Computed values

A neutral S-on-Se antisite (site 3 of 4) in a sheet of Sn3GeS4Se4 (36-atom cell) was studied in SCAN+rVV10, where its electron affinity χ equals 5.49 eV.

RbLiBr2 [Cmcm] was studied in HSE06, where its calculated bandgap equals 5.57 eV.

Within r²SCAN+rVV10, vanadium pentafluoride (VF5) [P2_12_12_1] is found to have a highest phonon frequency ω_max of 860 cm-1, a highest zone-center longitudinal optical phonon frequency of 860 cm-1, a phonon band center of 342 cm-1, a first-moment Debye temperature of 657 K, a largest gap in the phonon spectrum of 154 cm-1 and a zero-point energy of 63.7 meV atom⁻¹.

A (010)-oriented surface of iron(II) molybdate (FeMoO4) [P2/c] (top layer 2 O, then Mo, from the bulk band edges) was studied in HSE06, where its E_vac − E_VBM equals 7.06 eV.

Within r²SCAN, the KInO2(10-14) surface [R-3m] is found to have a surface formation energy of 0.59 J/m^2.

maximum microcline (KAlSi3O8) was studied in r²SCAN, where its shear modulus of elasticity equals 30.8 GPa, its modulus of elasticity equals 79.7 GPa, its lateral contraction ratio ν equals 0.29, its density equals 2.54 g cm⁻³, its bulk modulus under hydrostatic loading equals 59.3 GPa and its Ranganathan–Ostoja-Starzewski anisotropy index equals 2.5. Experiment gives KAlSi3O8 (P-1) a shear modulus of 28.1 GPa (microcline, 298 K, isotropic aggregate), a density of 2.57 g/cm³ (microcline, 293 K) and a bulk modulus of 60 GPa (microcline, single crystal, high-pressure X-ray diffraction). Experiment gives KAlSi3O8 (K-feldspar) a Poisson's ratio of 0.289. Experiment gives KAlSi3O8 (orthoclase, C2/m) a Young's modulus of 63 GPa.

V3Rh2Pt [Imma] was studied in r²SCAN, where its net spin magnetic moment including spin–orbit interaction equals 0.34 μB per formula unit.

Within r²SCAN+rVV10, Hf2SiAsTe2 [P-4m2] is found to have a compression modulus of 51 GPa.